Simulation summary

Task: estimate the r²SCAN result for Ge5Si3 [Pm, no. 6].
Answer: volume of the unit cell 173.3 Å³, number of formula units Z 1 and volume per atom 21.66 Å³

Q: What does r²SCAN give for Ti4NiCd4 [I4/mmm, no. 139]?
A: The volume of the unit cell (Z = 2) is 319.5 Å³.

Task: estimate the r²SCAN+rVV10 result for C5FeO5 [C2/c].
Answer: volume of the unit cell 648.0 Å³, number of atoms in the cell 44 and volume per atom 14.73 Å³

Q: What does r²SCAN give for NaReF6 [Fm-3m, no. 225]?
A: The volume of the unit cell is 576.6 Å³ and the number of atoms in the cell is 32.

Task: estimate the GGA-PBEsol result for Ag2ZnIn2S5 [Cm, no. 8].
Answer: volume of the unit cell 456.5 Å³, number of atoms in the cell 20 and volume per atom 22.82 Å³

Task: estimate the MACE-MPA-0 (machine-learned potential) result for Zr3V3C5N [P4/mmm].
Answer: volume of the unit cell 133.7 Å³ and number of formula units Z 1

Q: What does r²SCAN give for TiMoRe2 [I4/mmm]?
A: The volume of the unit cell is 241.0 Å³, the number of formula units Z is 4 and the volume per atom is 15.06 Å³.

Task: estimate the LAK result for V2NbN3 [P-6, no. 174].
Answer: volume of the unit cell (Z = 1) 62.29 Å³

Task: estimate the PET-OMat-S (machine-learned potential) result for V2Mo2O7 [C2/m, no. 12] (remark: doubtful: it relaxed to a cell whose proportions differ from the given one's by over 8%).
Answer: volume of the unit cell 301.7 Å³ and number of atoms in the cell 22

Task: estimate the r²SCAN+D4 result for Li8SF6 [R-3, no. 148].
Answer: volume of the unit cell (hexagonal axes, 45 atoms) 468.9 Å³

Q: What does r²SCAN+D3(BJ) give for ZrPt2S3Se3 [P3m1, no. 156]?
A: The volume of the unit cell is 188.9 Å³ and the number of formula units Z is 1.

Q: What does GFN1-xTB (tight binding) give for Ge3Sn2Si3 [Cm, no. 8]?
A: The volume of the unit cell is 420.2 Å³ and the number of atoms in the cell is 16.

Task: estimate the r²SCANh result for Na2Mn2Cl7 [C2/m].
Answer: volume of the unit cell 519.4 Å³, number of atoms in the cell 22 and volume per atom 23.61 Å³

Q: What does PET-OMat-S (machine-learned potential) give for Sn2GeSi [Pmm2]?
A: The volume of the unit cell is 115.4 Å³, the number of formula units Z is 1 and the volume per atom is 28.85 Å³.

Q: What does GGA-PBEsol give for MgIrPtZn [F-43m, no. 216]?
A: The volume of the unit cell (16 atoms) is 226.2 Å³.

Q: What does SevenNet-0 (machine-learned potential) give for CoSn [Pm-3m, no. 221]?
A: The volume of the unit cell is 30.99 Å³ and the number of atoms in the cell is 2.